Simulation summary

We ran HSE06 hybrid DFT on Zr-site Na (Na_Zr) in non-crystalline ZrO₂ (remark: this method failed its lab check; a learned potential made the glass) and found that its standard deviation over sites of the transition level above valence band (-1/-2) is 0.19 eV, its standard deviation over sites of the transition level above valence band (-2/-3) is 0.13 eV and its standard deviation over sites of the transition level above valence band (-1/-3) is 0.12 eV.
We ran DFT-LDA on Sr₄Sb₂O [I4mm] and found that its hole mass (harmonic mean over directions) is 0.258 m_e.
We ran r²SCAN+SOC on CoTa₂S₅ [Cmcm] and found that its magnetic anisotropy constant is 0.40 MJ/m³ and its magnetic anisotropy energy is 0.39 meV per magnetic atom.
When TaIr₂Co [Ama2] is calculated with SevenNet-0 (machine-learned potential), the lowest optical phonon at the zone centre (negative if imaginary) is 54.11 cm⁻¹.
We ran r2SCAN meta-GGA on LaNiCuSi₂ [I4̄m2] and found that its field gradient Vzz (La) is 0.97 ×10²¹ V/m², its field gradient's asymmetry (La) is 0.00, its quadrupole coupling size (La) is 4.84 MHz, its highest NQR line (La) is 1.04 MHz, its field gradient Vzz (Ni) is -0.27 ×10²¹ V/m² and its field gradient's asymmetry (Ni) is 0.00.
We ran r2SCAN meta-GGA on rock-salt GeS [Fm-3m] and found that its states at the Fermi level per eV per atom of its element (Ge 4s) is 0.00, its states at the Fermi level per eV per atom of its element (Ge 4p) is 0.003 and its states at the Fermi level per eV per atom of its element (S 3p) is 0.001.
We ran DFT (PBEsol) on CsKS [Pnma] and found that its mean electron effective mass is 0.29 m_e.
We ran r2SCAN meta-GGA on ScMg4Ag [P4/mmm] and found that its mean field temperature is 203 K.
When MnSi(BO₃)₂ [R3̄] (temperature: 600 K) is calculated with r²SCAN+U, the cubic forces at classical thermal displacements percent of harmonic is 16, the four phonon percent of heat carrying phonons scattering is 10 and the tunnelling percent of conductivity is 9.
When holes in LaSbO4 [P21/c] is calculated with r²SCAN+SOC, the Seebeck coefficient at 900 K (doping 1e+18 per cm³) is 815 μV/K, the Seebeck coefficient at 900 K (doping 1e+19 per cm³) is 616 μV/K, the Seebeck coefficient at 900 K (doping 1e+20 per cm³) is 419 μV/K and the Seebeck coefficient at 900 K (doping 1e+21 per cm³) is 226 μV/K.
We ran r²SCAN+U+rVV10 on nickel(II) perrhenate (NiRe₂O₈) [C2/m] and found that its magnetisation is 0.15 T.
We ran r2SCAN meta-GGA on Ce₂Ir₅B₄ [Fmmm] and found that its net magnetic moment is 0.19 μB/atom.
We ran r²SCAN+rVV10 on Pnma PbBr2(001) on F-43m InP(111)A, fit 2 and found that its work of separation is 0.481 J/m², its shortest distance across is 2.78 Å and its interface dipole is 0.242 eV.
We ran r2SCAN meta-GGA on BaPr₂Ti₃O₁₀ [Cmcm] (remark: without LO-TO splitting) and found that its highest zone-center phonon frequency is 878 cm-1.
We ran r²SCAN+U on BaCu₃Mn₄O₁₂ [Im3̄] and found that its formation energy is -1.63 eV/atom.
When a self-trapped hole polaron in yttrium oxytungstate (Y₂WO₆) [P2₁2₁2₁] is calculated with r2SCAN meta-GGA, the trapping energy is 1.03 eV, the level above valence band is 2.38 eV, the distortion energy is 1.35 eV and the hopping barrier is 0.34 eV.
We ran HSE06 hybrid DFT on an O vacancy (V_O) in α-molybdic anhydride (4c site (0.23, 0.25, 0.03)) (remark: further charges may be stable) and found that its zero phonon line (hole capture at charge +1) is 2.09 eV, its relaxation energy (hole capture at charge +1) is 0.53 eV, its mean phonon energy (hole capture at charge +1) is 93 meV, its lower bound on the Huang Rhys factor (hole capture at charge +1) is 5.7, its classical barrier to nonradiative capture (hole capture at charge +1) is 1.14 eV and its emission peak if radiative (hole capture at charge +1) is 1.56 eV.
We ran Boltzmann equation in r²SCAN on NaInSb₄ [Pnma] (temperature: 300) and found that its mean lattice thermal conductivity at 300 K by the Boltzmann equation in r2SCAN is 0.62 W/(m K), its lattice thermal conductivity in its worst direction at 300 K by the Boltzmann equation in r2SCAN is 0.30 W/(m K), its ratio of the best direction's lattice thermal conductivity to the worst's at 300 K by the Boltzmann equation in r2SCAN is 4.26, its mean width of the phonons, as a share of their frequency, at 300 K by the Boltzmann equation in r2SCAN is 5.98 % and its share of the lattice thermal conductivity that is tunnelling between modes at 300 K by the Boltzmann equation in r2SCAN is 19.08 %.
When LiCd₂Al₅Te₁₀ [P1] is calculated with r²SCAN+rVV10, the bulk modulus is 32 GPa.
We ran DFT (PBEsol) on Mg₂ZrTiO₆ [R3] (m/n superlattice, m = 2, n = 2) and found that its volume is 10.8 Å³/atom.
We ran r2SCAN meta-GGA on Au2AsP2 [C2/m] and found that its interband ε2 (3 eV) is 16 and its interband ε2 (5 eV) is 12.
We ran r2SCAN meta-GGA on Ca3Cu4Ga4 [I-43m] and found that its interband ε2 (3 eV) is 8.7 and its interband ε2 (5 eV) is 6.5.
We ran r²SCAN with HSE06 band edges on a Sn vacancy (V_Sn) in columbite-type tin(IV) oxide and found that its transition level above valence band (+1/0) is 1.82 eV and its transition level below conduction band (+1/0) is 1.31 eV.
When Bi₂YInO₆ [Pc] (+2.4% (001) biaxial strain, out-of-plane dimension fixed) is calculated with r2SCAN meta-GGA (remark: doubtful), the hole mass (harmonic mean over directions) is 2.154 m_e.
We ran r²SCAN with HSE06 band edges on a Si interstitial (Siᵢ) in carborundum (SiC) [P3m1] (in the growth regime where the defect forms most readily) (remark: further charges may be stable) and found that its formation energy with Fermi level at valence band top (charge +4) is 2.83 eV, its formation energy with Fermi level at valence band top (charge +3) is 4.19 eV, its formation energy with Fermi level at valence band top (charge +2) is 4.94 eV, its formation energy with Fermi level at valence band top (charge +1) is 7.38 eV and its formation energy with Fermi level at valence band top (charge 0) is 9.91 eV.
When Na2CaLuF8 [I-4m2] is calculated with r2SCAN meta-GGA, the states at the Fermi level per eV per atom of its element (Ca 3d) is 0.015, the states at the Fermi level per eV per atom of its element (Lu 5d) is 0.007, the states at the Fermi level per eV per atom of its element (Lu 4f) is 0.70 and the states at the Fermi level per eV per atom of its element (F 2p) is 0.72.
We ran r²SCAN+SOC on holes in CsGa7 [R-3m] (remark: The undoped crystal's own electrons and holes change the coefficient by 10 μV/K or more up to 10²⁰ per cm³ at 300 K, up to 10²⁰ at 600 K and up to 10²⁰ at 900 K, and the second set's often at heavier doping and lower temperature too. Those values, of which some even have their sign reversed, hang on the overlap, and on giving electrons and holes the same relaxation time. r2SCAN can close a real gap. HSE06 gives these bands no gap) and found that its highest power factor over relaxation time (300 K) is 0.086 ×10¹⁰ W/(m K² s), its highest power factor over relaxation time (600 K) is 0.037 ×10¹⁰ W/(m K² s) and its highest power factor over relaxation time (900 K) is 0.0061 ×10¹⁰ W/(m K² s).
When GdCdSn₂ [P4/mmm] is calculated with r2SCAN meta-GGA, the mean Bader charge (Gd) is 1.37 e, the mean Bader charge (Cd) is -0.16 e and the mean Bader charge (Sn) is -0.61 e.
We ran r2SCAN meta-GGA on the Mössbauer signal from 121Sb nuclei in TiSbS₂ [C2/c] and found that its isomer shift against InSb (Sb) is -4.84 mm/s, its quadrupole coupling (Sb) is -12.64 mm/s, its field gradient Vzz (Sb) is 28.8 ×10²¹ V/m² and its field gradient's asymmetry (Sb) is 0.10.
When a dilute Cu dopant in L12 TaIr₃ [Pm3̄m] is calculated with r2SCAN meta-GGA, the heat of solution of Cu is 0.48 eV, the heat of solution of Cu at saturation is 0.48 eV, the change of volume by one atom of Cu is -1.6 Å³ and the excess of the heat at saturation over that from the element is 0.00 eV.
We ran r²SCAN+rVV10 with HSE06 band edges on a cubic CdS(110)/Cs₂PtCl₆(110) stack and found that its valence offset (film less substrate) is 1.11 eV and its conduction offset (film less substrate) is 0.0657 eV.
When the (010) surface of Fr3WAsSe3 [Pnma] is calculated with r2SCAN meta-GGA, the surface energy is 0.16 J/m2.